## In3Pd2La2 (space group C2/m, no. 12)
r²SCAN results
energy above hull: 54 meV/atom
cohesive energy: 4.09 eV/atom
states at Fermi level: 0.63 per eV per atom
unenhanced Sommerfeld coefficient: 10.50 mJ/(mol K²)
density: 8.22 g/cm³

## TaRhIrPd (space group Pmmm)
r²SCAN results
energy above hull: 68 meV/atom
cohesive energy: 6.72 eV/atom
states at Fermi level: 0.75 per eV per atom
unenhanced Sommerfeld coefficient: 7.04 mJ/(mol K²)
density: 16.34 g/cm³
formation energy with spin-orbit coupling: -0.564 eV/atom

## kingstonite (Rh3S4)
r²SCAN results
energy above hull: 0.0 meV/atom
cohesive energy: 4.64 eV/atom
states at Fermi level: 0.21 per eV per atom
unenhanced Sommerfeld coefficient: 3.43 mJ/(mol K²)
density: 6.48 g/cm³

## AgYYbS3 (space group C2/m, no. 12)
r²SCAN results
energy above hull: 75 meV/atom
cohesive energy: 4.79 eV/atom
states at Fermi level: 0.41 per eV per atom
unenhanced Sommerfeld coefficient: 5.76 mJ/(mol K²)
density: 5.98 g/cm³
formation energy with spin-orbit coupling: -1.801 eV/atom

## CuRuLa3 (space group P-1, no. 2)
r²SCAN results
energy above hull: 64 meV/atom
cohesive energy: 4.60 eV/atom
states at Fermi level: 0.69 per eV per atom
unenhanced Sommerfeld coefficient: 8.20 mJ/(mol K²)
density: 7.01 g/cm³

## Ni3NaRb4F12 (space group Im-3m, no. 229)
r2SCAN+U results
energy above hull: 20 meV/atom
states at Fermi level: 0.23 per eV per atom
unenhanced Sommerfeld coefficient: 11.0 mJ/(mol K²)
density: 4.58 g/cm³

## TiS (titanium monosulfide) (space group P-6m2, no. 187)
r²SCAN results
energy above hull: 0.0 meV/atom
cohesive energy: 5.47 eV/atom
states at Fermi level: 0.15 per eV per atom
unenhanced Sommerfeld coefficient: 0.68 mJ/(mol K²)
density: 4.47 g/cm³
experiment: TiS (P63/mmc): density = 4.46 g/cm³

## Y4RhInGe4 (space group C2/m)
r²SCAN results
energy above hull: 0.0 meV/atom
cohesive energy: 4.93 eV/atom
states at Fermi level: 0.30 per eV per atom
unenhanced Sommerfeld coefficient: 7.0 mJ/(mol K²)
density: 6.68 g/cm³

## Sr3CaNi (space group P21/m)
r²SCAN results
energy above hull: 89 meV/atom
cohesive energy: 2.38 eV/atom
states at Fermi level: 0.71 per eV per atom
unenhanced Sommerfeld coefficient: 8.40 mJ/(mol K²)
density: 2.76 g/cm³

## SnMg5Ca6 (space group Cmmm, no. 65)
r²SCAN results
energy above hull: 58 meV/atom
cohesive energy: 2.24 eV/atom
states at Fermi level: 0.61 per eV per atom
unenhanced Sommerfeld coefficient: 17.2 mJ/(mol K²)
density: 2.19 g/cm³
formation energy with spin-orbit coupling: -0.216 eV/atom

## Ba3Pd4Al2 (space group C2/m)
r²SCAN results
energy above hull: 26 meV/atom
cohesive energy: 3.97 eV/atom
states at Fermi level: 0.52 per eV per atom
unenhanced Sommerfeld coefficient: 10.98 mJ/(mol K²)
density: 6.36 g/cm³

## In3La5Br (space group P63/mcm, no. 193)
r²SCAN results
energy above hull: 0.0 meV/atom
cohesive energy: 3.97 eV/atom
states at Fermi level: 0.74 per eV per atom
unenhanced Sommerfeld coefficient: 15.75 mJ/(mol K²)
density: 6.38 g/cm³

## Ti12BaSe16 (space group P-1, no. 2)
r²SCAN results
energy above hull: 0.0 meV/atom
cohesive energy: 4.84 eV/atom
states at Fermi level: 0.28 per eV per atom
unenhanced Sommerfeld coefficient: 19.4 mJ/(mol K²)
density: 5.34 g/cm³

## MnBiLi2S4 (space group P2/m, no. 10)
r²SCAN results
energy above hull: 73 meV/atom
cohesive energy: 3.49 eV/atom
states at Fermi level: 0.34 per eV per atom
unenhanced Sommerfeld coefficient: 6.40 mJ/(mol K²)
density: 4.43 g/cm³
formation energy with spin-orbit coupling: -0.889 eV/atom

## BaLaCuSi3 (space group Fmmm)
r²SCAN results
energy above hull: 54 meV/atom
cohesive energy: 4.58 eV/atom
states at Fermi level: 0.43 per eV per atom
unenhanced Sommerfeld coefficient: 6.12 mJ/(mol K²)
density: 5.04 g/cm³

## Fe8Al4C (space group Pmm2)
r²SCAN results
energy above hull: 127 meV/atom
cohesive energy: 4.64 eV/atom
states at Fermi level: 0.51 per eV per atom
unenhanced Sommerfeld coefficient: 15.6 mJ/(mol K²)
density: 6.03 g/cm³